DFT results

| compound | symmetry | functional | result |
|---|---|---|---|
| La<sub>3</sub>HoO<sub>4</sub>Te<sub>2</sub> | P4mm, #99 | r²SCAN | volume of the conventional unit cell 215.0 Å³; number of formula units Z 1 |
| NbV<sub>2</sub>Si<sub>6</sub> | C222, #21 | PET-OMat-S (machine-learned potential) | volume of the conventional unit cell (Z = 2) 243.6 Å³; volume per atom 13.53 Å³ |
| Sr2La2Fe8Ge3Si5 | P4mm | r²SCAN | volume of the conventional unit cell 356.6 Å³; number of atoms in the cell 20 |
| C<sub>10</sub>H<sub>10</sub>FeN<sub>4</sub>O<sub>10</sub> | P-1, #2 | rVV10 | volume of the conventional unit cell (35 atoms) 348.2 Å³ |
| L12 Ni<sub>3</sub>In | - | PBEsol | volume of the conventional unit cell (4 atoms) 49.94 Å³ |
| Li<sub>3</sub>PS<sub>4</sub> (lithium tetrathiophosphate) | I-42m, #121 | r²SCAN | volume of the conventional unit cell 310.5 Å³; number of atoms in the cell 16 |
| CaLa2Zn | P4mm | PBEsol | volume of the conventional unit cell (4 atoms) 120.0 Å³ |
| Pd4InGaAl4 | C2/m, monoclinic | PBEsol | volume of the conventional unit cell 331.0 Å³; number of formula units Z 2 |
| TaGe | P6<sub>3</sub>/mmc, #194 | LDA | volume of the conventional unit cell (Z = 2) 84.81 Å³ |
| In<sub>2</sub>MoS<sub>2</sub> | R-3m, #166 | vdW-DF-cx | volume of the conventional unit cell (hexagonal axes, 30 atoms) 624.9 Å³ |
| TmTaO4 | P2/c | HSE06 | volume of the conventional unit cell 143.0 Å³; number of atoms in the cell 12; volume per atom 11.92 Å³ |
| InAlBP<sub>3</sub> | Cm, #8 | PET-OMat-S (machine-learned potential) | volume of the conventional unit cell 226.5 Å³; number of formula units Z 2 |
| ZrSi<sub>2</sub>O<sub>6</sub> | C222, #21 | SevenNet-l3i5 (machine-learned potential) | volume of the conventional unit cell (18 atoms) 316.4 Å³ |
| Ba<sub>2</sub>CaRuSb<sub>3</sub> | P3m1, #156 | r²SCAN | volume of the conventional unit cell 2733 Å³; number of formula units Z 11 |
| GeSiC2 | P-4m2 | r2SCAN+rVV10 | volume of the conventional unit cell 44.20 Å³; number of atoms in the cell 4 |
| In<sub>7</sub>CrV<sub>8</sub>O<sub>32</sub> | C2/m, #12 | HSE06 | volume of the conventional unit cell 1281 Å³; number of atoms in the cell 96 |